{"compound": "ordered Hf0.5Ti0.5S2", "space_group": "P2/m", "method": "r2SCAN+rVV10", "out-of-plane distance between a layer's outermost nuclei [Å]": 2.88, "lattice strain on going from bulk to free-standing monolayer [%]": 0.0, "interlayer spacing in the crystal [Å]": 5.80, "nearest atom-pair distance across the interlayer gap [Å]": 3.55}
{"compound": "TiBrCl", "space_group": "Pmn21", "method": "r2SCAN+U+rVV10", "out-of-plane distance between a layer's outermost nuclei [Å]": 3.11, "interlayer spacing in the crystal [Å]": 6.07, "nearest atom-pair distance across the interlayer gap [Å]": 3.79}
{"compound": "NbS2", "space_group": "P1", "system": "layer: kind 2 of 3", "method": "r2SCAN+rVV10", "out-of-plane distance between a layer's outermost nuclei [Å]": 3.05, "lattice strain on going from bulk to free-standing monolayer [%]": 0.5, "interlayer spacing in the crystal [Å]": 6.09, "nearest atom-pair distance across the interlayer gap [Å]": 3.55}
{"compound": "V3LiCl8", "space_group": "R-3m", "method": "r2SCAN+U+rVV10", "out-of-plane distance between a layer's outermost nuclei [Å]": 2.78, "lattice strain on going from bulk to free-standing monolayer [%]": 0.0, "interlayer spacing in the crystal [Å]": 5.75, "nearest atom-pair distance across the interlayer gap [Å]": 3.68}
{"compound": "Li2C2N8·2H2O", "space_group": "P-1", "method": "r2SCAN+rVV10", "out-of-plane distance between a layer's outermost nuclei [Å]": 6.93, "interlayer spacing in the crystal [Å]": 7.34, "nearest atom-pair distance across the interlayer gap [Å]": 1.76}
{"compound": "LaMgGeBr", "space_group": "R-3m", "method": "r2SCAN+rVV10", "out-of-plane distance between a layer's outermost nuclei [Å]": 10.56, "lattice strain on going from bulk to free-standing monolayer [%]": -0.2, "interlayer spacing in the crystal [Å]": 13.41, "nearest atom-pair distance across the interlayer gap [Å]": 3.89}
{"compound": "RbPCl4", "space_group": "C2/m", "method": "r2SCAN+rVV10", "out-of-plane distance between a layer's outermost nuclei [Å]": 8.13, "interlayer spacing in the crystal [Å]": 10.90, "nearest atom-pair distance across the interlayer gap [Å]": 3.63}
{"compound": "C3H3F3NNaO3S", "space_group": "Pnma", "method": "r2SCAN+rVV10", "out-of-plane distance between a layer's outermost nuclei [Å]": 8.64, "lattice strain on going from bulk to free-standing monolayer [%]": 0.0, "interlayer spacing in the crystal [Å]": 9.93, "nearest atom-pair distance across the interlayer gap [Å]": 2.38}
{"compound": "PdTeO3", "space_group": "C2/m", "method": "r2SCAN+rVV10", "out-of-plane distance between a layer's outermost nuclei [Å]": 4.71, "interlayer spacing in the crystal [Å]": 6.54, "nearest atom-pair distance across the interlayer gap [Å]": 2.96}
{"compound": "GdN3O9", "space_group": "P21/c", "method": "r2SCAN+rVV10", "out-of-plane distance between a layer's outermost nuclei [Å]": 9.60, "lattice strain on going from bulk to free-standing monolayer [%]": 0.0, "interlayer spacing in the crystal [Å]": 10.89, "nearest atom-pair distance across the interlayer gap [Å]": 2.94}
{"compound": "PtCo3Te8", "space_group": "C2/m", "method": "r2SCAN+rVV10", "out-of-plane distance between a layer's outermost nuclei [Å]": 2.95, "interlayer spacing in the crystal [Å]": 5.44, "nearest atom-pair distance across the interlayer gap [Å]": 3.45}
{"compound": "CuSbS3", "space_group": "R-3", "method": "r2SCAN+rVV10", "out-of-plane distance between a layer's outermost nuclei [Å]": 3.02, "lattice strain on going from bulk to free-standing monolayer [%]": 0.0, "interlayer spacing in the crystal [Å]": 6.05, "nearest atom-pair distance across the interlayer gap [Å]": 3.66}